Computed values

Q: What does HSE06 + spin-orbit coupling give for valence-band holes in F2 Na2 O8 Si1 U2 (I41/amd, no. 141)?
A: The maximum power factor per unit relaxation time (PF/τ) at 300 K is 9.0 ×10¹⁰ W/(m K² s), the maximum power factor per unit relaxation time (PF/τ) at 600 K is 16 ×10¹⁰ W/(m K² s) and the maximum power factor per unit relaxation time (PF/τ) at 900 K is 17 ×10¹⁰ W/(m K² s).

Q: What does DFT-PBEsol give for GaBNSb (P3m1) (+2.4% biaxial strain in the (0001) plane)?
A: The electron-phonon resistivity at 300 K is 52.0 micro-ohm cm.